First-principles data

Calculations on tetragonal ScAl3 (I4/mmm) with r²SCAN yield a cell volume V (Z = 4) of 277.3 Å³.
Calculations on tetragonal TiRuRh2 (P4/mmm) with OFR2 yield a cell volume V of 55.30 Å³ and a number of atoms in the cell of 4.